Simulation summary

We ran PET-MAD, in a cluster expansion on structures that the potential relaxed and DFT didn't on Al3B2P5O20 (space group C2) (pair: Al B) and found that its order–disorder transition temperature from an MLIP-based cluster expansion is 600 K, its complete disordering temperature (MLIP-based cluster expansion) is 620 K, its antisite concentration at 1000 K from a cluster expansion fitted to a machine-learned potential is 60 % and its ordering energy ΔE_ord (CE trained on ML potential energies) is 9 meV atom⁻¹.